First-principles data

Calculations on tetragonal LaEuCuO4 (I4mm) with r2SCAN+U yield a Eu 4f electron count per atom (filled states) of 6.2, a centre of gravity of the occupied Eu 4f states with respect to the top of the valence band of -0.85 eV, a Cu 3d electron count per atom (filled states) of 9.2, a centre of gravity of the occupied Cu 3d states with respect to the top of the valence band of -4.18 eV, an O 2p electron count per atom (filled states) of 4.8 and a centre of gravity of the occupied O 2p states with respect to the top of the valence band of -2.12 eV.

With DFT-r2SCAN, we obtain for Hf6Co5Ni (Immm) a Hf 5d electron count per atom (filled states) of 3.2, a centroid of the occupied Hf 5d PDOS (EF = 0) of -2.58 eV, a Co 3d electron count per atom (filled states) of 7.8, a centroid of the occupied Co 3d PDOS (EF = 0) of -2.47 eV, a Ni 3d electron count per atom (filled states) of 8.8 and a centroid of the occupied Ni 3d PDOS (EF = 0) of -2.38 eV.

With r2SCAN+U, we obtain for KMnPO4·H2O (Pmn21) a P 3p electron count per atom (filled states) of 1.1, a centre of gravity of the occupied P 3p states with respect to the top of the valence band of -5.74 eV, an O 2p electron count per atom (filled states) of 5.1 and a centre of gravity of the occupied O 2p states with respect to the top of the valence band of -3.91 eV.

With r2SCAN+U, we obtain for monoclinic Cr2V4O13 (P21/c) a Cr 3d electron count per atom (filled states) of 4.0, a centre of gravity of the occupied Cr 3d states with respect to the top of the valence band of -2.34 eV, a V 3d electron count per atom (filled states) of 2.9, a centre of gravity of the occupied V 3d states with respect to the top of the valence band of -4.12 eV, an O 2p electron count per atom (filled states) of 4.8 and a centre of gravity of the occupied O 2p states with respect to the top of the valence band of -3.24 eV.

Calculations on NbS2 (P-6m2) with r2SCAN+rVV10 yield a Nb 4d electron count per atom (filled states) of 4.0, a S 3p electron count per atom (filled states) of 4.4 and a centre of gravity of the occupied S 3p states with respect to the top of the valence band of -3.00 eV.

Calculations on monoclinic Ba3OSeS (P21/m) with r2SCAN+rVV10 yield a Ba 5p electron count per atom (filled states) of 6.0, a centre of gravity of the occupied Ba 5p states with respect to the top of the valence band of -11.42 eV, an O 2p electron count per atom (filled states) of 5.4, a centre of gravity of the occupied O 2p states with respect to the top of the valence band of -0.76 eV, a Se 4p electron count per atom (filled states) of 5.4 and a centre of gravity of the occupied Se 4p states with respect to the top of the valence band of -0.68 eV.

With DFT-r2SCAN, we obtain for monoclinic Y8PdZn2 (C2/m) an Y 4d electron count per atom (filled states) of 2.2, a centroid of the occupied Y 4d PDOS (EF = 0) of -1.33 eV, a Pd 4d electron count per atom (filled states) of 9.2, a centroid of the occupied Pd 4d PDOS (EF = 0) of -3.53 eV, a Zn 3d electron count per atom (filled states) of 9.9 and a centroid of the occupied Zn 3d PDOS (EF = 0) of -7.26 eV.

Calculations on tetragonal MgRh5In4 (P4/mmm) with DFT-r2SCAN yield a Rh 4d electron count per atom (filled states) of 8.6, a centroid of the occupied Rh 4d PDOS (EF = 0) of -2.41 eV, an In 5s electron count per atom (filled states) of 1.0, a centroid of the occupied In 5s PDOS (EF = 0) of -6.92 eV, an In 5p electron count per atom (filled states) of 2.0 and a centroid of the occupied In 5p PDOS (EF = 0) of -4.13 eV.